Calculated properties

- InOI in Pmmn: r2SCAN+rVV10 conventional cell volume (6 atoms) 144.8 Å³